Computed values

r2SCAN+U+rVV10 gives K2WCl4F2 (C2/m, No. 12) an electron density-of-states effective mass of 14 mₑ, a conduction band effective density of states N_c at 300 K of 1.4e+21 cm^-3, an energy separation to the next conduction band of the same spin of 0.96 eV, a hole mass of 8.8 mₑ, a hole DOS effective mass of 7.7 mₑ and an effective DOS N_v (T = 300 K) of 5.4e+20 cm^-3.